Calculated properties

According to PET-MAD-S 1.6 (machine-learned potential), Cu3Au-type PtCu$_3$ has a volume of the unit cell (Z = 1) of 50.05 Å³ and a volume per atom of 12.51 Å³.
At the r²SCAN+rVV10 level, K2Bi8S13 (C2/m) shows a volume of the unit cell of 1230 Å³ and a number of atoms in the cell of 46.
According to DFT (PBEsol), Cr1 Mn2 Si1 (I4/mmm, no. 139) (remark: doubtful) has a volume of the unit cell (Z = 4) of 175.8 Å³.
According to HSE06 hybrid DFT, Ag1 Co2 Nb4 (Cmmm, no. 65) has a volume of the unit cell of 214.5 Å³ and a number of formula units Z of 2.
At the HSE06 hybrid DFT level, In2 Pd1 Pt1 Ti2 Zn2 (P$\bar{4}$m2, no. 115) shows a volume of the unit cell (Z = 1) of 131.9 Å³.
At the DFT (PBEsol) level, Ag2 Mg3 Sn1 Zr2 (Fmmm, no. 69) shows a volume of the unit cell (32 atoms) of 635.9 Å³.
At the DFT-LDA level, Hf1 O8 Ti2 Zr1 (I$\bar{4}$, no. 82) shows a volume of the unit cell (24 atoms) of 246.9 Å³ and a volume per atom of 10.29 Å³.
According to rVV10, Mo1 Nb3 Ru2 (P4/mmm, no. 123) has a volume of the unit cell (Z = 1) of 99.63 Å³.